Calculated properties

Task: estimate the r²SCAN result for W<sub>2</sub>MoN<sub>5</sub> (C2/m, monoclinic).
Answer: net moment per formula unit 0.00 μB

Task: estimate the r²SCAN result for Ni<sub>5</sub>RuAl<sub>3</sub>Te (P4/nmm, tetragonal).
Answer: net moment per formula unit 0.00 μB

Task: estimate the r²SCAN+rVV10 result for PbLu<sub>6</sub>Bi<sub>9</sub>Te<sub>24</sub> (Cm, monoclinic).
Answer: net moment per formula unit 0.00 μB

Task: estimate the PBE result for Mn<sub>2</sub>RuPt (P4/mmm, tetragonal).
Answer: net moment per formula unit 0.00 μB

Q: What does r²SCAN give for Th<sub>3</sub>O<sub>4</sub>NH (I-4m2, tetragonal)?
A: The net moment per formula unit is 0.00 μB.

Q: What does PBE give for ZrGe<sub>2</sub>O<sub>6</sub> (P-31m, trigonal)?
A: The net moment per formula unit is 0.00 μB.

Q: What does r²SCAN+U give for Y<sub>8</sub>WMo<sub>7</sub>O<sub>24</sub> (P1, triclinic)?
A: The net moment per formula unit is 0.00 μB.

Q: What does r²SCANh give for K<sub>2</sub>NaCr<sub>3</sub>H<sub>12</sub> (C2/c, monoclinic)?
A: The net moment per formula unit is 0.00 μB.